Simulation summary

CsK2OI in P4/mmm by MACE-MPA-0 (machine-learned potential) => unit cell volume (5 atoms) 176.8 Å³, volume per atom 35.37 Å³
C3 Si2 in C2/m, No. 12 by rev-vdW-DF2 => volume of the unit cell 200.8 Å³, number of atoms in the cell 20
Zn2HfGeO6 in R3 by rMS-RPBEl => unit-cell volume (hexagonal axes) 330.2 Å³, number of atoms in the cell 30
Cd4 S3 Se1 in R-3m, No. 166 by DFT (PBEsol) => unit cell volume (hexagonal axes) 487.0 Å³, number of formula units Z 3
Co1 Fe1 in Pmm2, No. 25 by rSCAN => unit cell volume (8 atoms) 90.15 Å³, volume per atom 11.27 Å³
barium yttrium tantalate (Ba<sub>2</sub>YTaO<sub>6</sub>) in I4/m, No. 87 by DFT (r2SCAN) => cell volume V 302.0 Å³, number of formula units Z 2
HfZrTiSe6 in P3m1 by DFT (PBEsol) => unit-cell volume 183.8 Å³, number of formula units Z 1, volume per atom 20.42 Å³
B1 Ca1 Co2 P1 in I4mm, No. 107 by r²SCAN+rVV10 => cell volume V (Z = 2) 132.5 Å³
N1 Ta4 in P2<sub>1</sub>/c, No. 14 by DFT (r2SCAN) => unit cell volume (20 atoms) 310.6 Å³
Br5 Cd1 Cs3 in I4/mcm, No. 140 by r²SCAN+rVV10 => conventional cell volume (36 atoms) 1404 Å³, volume per atom 39.00 Å³
H2 In1 N1 in P3m1, No. 156 by r²SCAN+D3(BJ) => unit cell volume (4 atoms) 51.12 Å³
Ga1 Ge3 La1 Rh6 in Amm2, No. 38 by DFT (r2SCAN) => conventional cell volume 346.9 Å³, number of atoms in the cell 22